| Formula | Symmetry | Method | Magnetic moment per atom [Bohr magnetons per atom] |
|---|---|---|---|
| Sr3ZnTa2O9 | P-3m1 | DFT-r2SCAN | 0.00 |